Calculated properties

## α-sodium metavanadate, for T = 300 K
r2SCAN results
volumetric heat capacity at constant volume: 2.26 MJ/(m³ K)

## CdCrF6 in R-3, at 300 K
r²SCAN+U results
volumetric heat capacity at constant volume: 2.59 MJ/(m³ K)

## Ba2RuH6 in No. 225, for T = 300 K
r2SCAN results
volumetric heat capacity at constant volume: 1.46 MJ/(m³ K)

## K2Zn2Si8O19 in No. 5, for T = 300 K
r2SCAN results
volumetric heat capacity at constant volume: 2.01 MJ/(m³ K)

## RbAlSiO4 in No. 33, for T = 300 K
r2SCAN results
volumetric heat capacity at constant volume: 1.84 MJ/(m³ K)

## strontium hexafluorosilicate in No. 166, for T = 300 K
r2SCAN results
volumetric heat capacity at constant volume: 2.72 MJ/(m³ K)
100 × F_cubic/F_harmonic at classical thermal displacements: 13